Nb4Ru5Ir4 (I4/m)
functional: r2SCAN meta-GGA
energy above hull (E_hull): 89 meV/atom
crystal binding energy relative to isolated atoms: 6.96 eV atom⁻¹
Fermi-level density of states: 0.61 per eV per atom
Sommerfeld constant without mass enhancement: 18.7 mJ/(mol K²)
theoretical density: 14.01 g/cc
formation energy per atom including spin-orbit coupling: -0.368 eV atom⁻¹

Ca2AgCoF8 (Cmmm)
functional: r²SCAN+U
energy above hull (E_hull): 58 meV/atom
Fermi-level density of states: 0.14 per eV per atom
Sommerfeld constant without mass enhancement: 4.0 mJ/(mol K²)
theoretical density: 3.81 g/cc

Ag2AuSiS4 (I-42m)
functional: r2SCAN meta-GGA
energy above hull (E_hull): 92 meV/atom
crystal binding energy relative to isolated atoms: 3.50 eV atom⁻¹
Fermi-level density of states: 0.74 per eV per atom
Sommerfeld constant without mass enhancement: 13.92 mJ/(mol K²)
theoretical density: 5.49 g/cc
formation energy per atom including spin-orbit coupling: -0.293 eV atom⁻¹

Cs2HgU3S8 (Cm)
functional: r²SCAN+rVV10
energy above hull (E_hull): 102 meV/atom
crystal binding energy relative to isolated atoms: 4.67 eV atom⁻¹
Fermi-level density of states: 0.14 per eV per atom
Sommerfeld constant without mass enhancement: 4.8 mJ/(mol K²)
theoretical density: 5.18 g/cc
formation energy per atom including spin-orbit coupling: -1.471 eV atom⁻¹

Y2Rh2Sn3 (C2/m)
functional: r2SCAN meta-GGA
energy above hull (E_hull): 73 meV/atom
crystal binding energy relative to isolated atoms: 4.90 eV atom⁻¹
Fermi-level density of states: 0.56 per eV per atom
Sommerfeld constant without mass enhancement: 9.31 mJ/(mol K²)
theoretical density: 8.11 g/cc
formation energy per atom including spin-orbit coupling: -0.773 eV atom⁻¹

Y2PtAg (Amm2)
functional: r2SCAN meta-GGA
energy above hull (E_hull): 24 meV/atom
crystal binding energy relative to isolated atoms: 5.02 eV atom⁻¹
Fermi-level density of states: 0.56 per eV per atom
Sommerfeld constant without mass enhancement: 5.28 mJ/(mol K²)
theoretical density: 8.59 g/cc
formation energy per atom including spin-orbit coupling: -0.815 eV atom⁻¹

Sr3NiGa10 (Pmmm)
functional: r2SCAN meta-GGA
energy above hull (E_hull): 34 meV/atom
crystal binding energy relative to isolated atoms: 3.23 eV atom⁻¹
Fermi-level density of states: 0.39 per eV per atom
Sommerfeld constant without mass enhancement: 12.9 mJ/(mol K²)
theoretical density: 5.72 g/cc

V3S2 (I4/mmm)
functional: r²SCAN+rVV10
energy above hull (E_hull): 211 meV/atom
crystal binding energy relative to isolated atoms: 5.05 eV atom⁻¹
Fermi-level density of states: 0.61 per eV per atom
Sommerfeld constant without mass enhancement: 7.15 mJ/(mol K²)
theoretical density: 4.83 g/cc

CaPd2Si2 (I4/mmm)
functional: r2SCAN meta-GGA
energy above hull (E_hull): 0.0 meV/atom
crystal binding energy relative to isolated atoms: 4.74 eV atom⁻¹
Fermi-level density of states: 0.51 per eV per atom
Sommerfeld constant without mass enhancement: 6.00 mJ/(mol K²)
theoretical density: 5.91 g/cc

LaRh2In (P4/mmm)
functional: r2SCAN meta-GGA
energy above hull (E_hull): 88 meV/atom
crystal binding energy relative to isolated atoms: 4.95 eV atom⁻¹
Fermi-level density of states: 0.23 per eV per atom
Sommerfeld constant without mass enhancement: 2.12 mJ/(mol K²)
theoretical density: 9.83 g/cc

Cr2Ni5Rh5 (C2/m)
functional: r2SCAN meta-GGA
energy above hull (E_hull): 86 meV/atom
crystal binding energy relative to isolated atoms: 4.79 eV atom⁻¹
Fermi-level density of states: 1.00 per eV per atom
Sommerfeld constant without mass enhancement: 28.4 mJ/(mol K²)
theoretical density: 10.16 g/cc

BaSr2Mg2 (P4/mbm)
functional: r2SCAN meta-GGA
energy above hull (E_hull): 68 meV/atom
Fermi-level density of states: 0.82 per eV per atom
Sommerfeld constant without mass enhancement: 9.60 mJ/(mol K²)
theoretical density: 2.91 g/cc

La5Ge2Si (I4/mcm)
functional: r2SCAN meta-GGA
energy above hull (E_hull): 43 meV/atom
crystal binding energy relative to isolated atoms: 4.76 eV atom⁻¹
Fermi-level density of states: 0.70 per eV per atom
Sommerfeld constant without mass enhancement: 13.28 mJ/(mol K²)
theoretical density: 6.26 g/cc

BaSr3Ir (Cmc21)
functional: r²SCAN+rVV10
energy above hull (E_hull): 14 meV/atom
crystal binding energy relative to isolated atoms: 3.28 eV atom⁻¹
Fermi-level density of states: 0.56 per eV per atom
Sommerfeld constant without mass enhancement: 6.60 mJ/(mol K²)
theoretical density: 4.32 g/cc
formation energy per atom including spin-orbit coupling: -0.122 eV atom⁻¹

RhCuGa2 (Cmme)
functional: r2SCAN meta-GGA
energy above hull (E_hull): 0.0 meV/atom
crystal binding energy relative to isolated atoms: 4.23 eV atom⁻¹
Fermi-level density of states: 0.11 per eV per atom
Sommerfeld constant without mass enhancement: 1.00 mJ/(mol K²)
theoretical density: 9.46 g/cc

Sr2Ir12Si7 (P-3)
functional: r2SCAN meta-GGA
energy above hull (E_hull): 0.0 meV/atom
crystal binding energy relative to isolated atoms: 6.53 eV atom⁻¹
Fermi-level density of states: 0.39 per eV per atom
Sommerfeld constant without mass enhancement: 19.3 mJ/(mol K²)
theoretical density: 13.82 g/cc
formation energy per atom including spin-orbit coupling: -0.711 eV atom⁻¹

Ti12PtAl3 (P4/mmm)
functional: r2SCAN meta-GGA
energy above hull (E_hull): 66 meV/atom
crystal binding energy relative to isolated atoms: 4.87 eV atom⁻¹
Fermi-level density of states: 1.04 per eV per atom
Sommerfeld constant without mass enhancement: 39.0 mJ/(mol K²)
theoretical density: 5.37 g/cc
formation energy per atom including spin-orbit coupling: -0.330 eV atom⁻¹

Sc3MgN (Pm)
functional: r2SCAN meta-GGA
energy above hull (E_hull): 61 meV/atom
crystal binding energy relative to isolated atoms: 4.56 eV atom⁻¹
Fermi-level density of states: 0.59 per eV per atom
Sommerfeld constant without mass enhancement: 7.00 mJ/(mol K²)
theoretical density: 3.03 g/cc

Y3IrAg2 (P-3m1)
functional: r2SCAN meta-GGA
energy above hull (E_hull): 12 meV/atom
crystal binding energy relative to isolated atoms: 4.74 eV atom⁻¹
Fermi-level density of states: 0.68 per eV per atom
Sommerfeld constant without mass enhancement: 9.54 mJ/(mol K²)
theoretical density: 8.39 g/cc
formation energy per atom including spin-orbit coupling: -0.531 eV atom⁻¹

MnPt5Ga (P4/mmm)
functional: r2SCAN meta-GGA
energy above hull (E_hull): 70 meV/atom
crystal binding energy relative to isolated atoms: 5.40 eV atom⁻¹
Fermi-level density of states: 0.69 per eV per atom
Sommerfeld constant without mass enhancement: 11.34 mJ/(mol K²)
theoretical density: 16.6 g/cc
formation energy per atom including spin-orbit coupling: -0.440 eV atom⁻¹

RuB (Immm)
functional: r2SCAN meta-GGA
energy above hull (E_hull): 0.0 meV/atom
crystal binding energy relative to isolated atoms: 6.60 eV atom⁻¹
Fermi-level density of states: 0.29 per eV per atom
Sommerfeld constant without mass enhancement: 1.38 mJ/(mol K²)
theoretical density: 9.06 g/cc

Ba2Zn3Al4Ge (P-4m2)
functional: r2SCAN meta-GGA
energy above hull (E_hull): 49 meV/atom
crystal binding energy relative to isolated atoms: 2.97 eV atom⁻¹
Fermi-level density of states: 0.32 per eV per atom
Sommerfeld constant without mass enhancement: 7.4 mJ/(mol K²)
theoretical density: 4.83 g/cc

Zr5Ta (Cm)
functional: r2SCAN meta-GGA
energy above hull (E_hull): 109 meV/atom
crystal binding energy relative to isolated atoms: 5.96 eV atom⁻¹
Fermi-level density of states: 0.97 per eV per atom
Sommerfeld constant without mass enhancement: 13.68 mJ/(mol K²)
theoretical density: 7.90 g/cc
formation energy per atom including spin-orbit coupling: 0.106 eV atom⁻¹

Y4Cu3Sb8 (I-42m)
functional: r2SCAN meta-GGA
energy above hull (E_hull): 5 meV/atom
crystal binding energy relative to isolated atoms: 3.98 eV atom⁻¹
Fermi-level density of states: 0.28 per eV per atom
Sommerfeld constant without mass enhancement: 9.8 mJ/(mol K²)
theoretical density: 7.01 g/cc
formation energy per atom including spin-orbit coupling: -0.744 eV atom⁻¹